- CsCl-type CaHg (space group Pm-3m): PET-OMAD-S (machine-learned potential) average linear thermal expansion coefficient at room temperature 23.98 ppm/K, average Grüneisen parameter at room temperature 1.784, CP(T = 300 K) 50.58 J/(mol K), S at 298.15 K 96.30 J/(mol K)